Computed values

monoclinic CdO4Rb2Zn2 [C2/m] | PBEsol | volume of the conventional unit cell (Z = 2): 284.7 Å³ | volume per atom: 15.82 Å³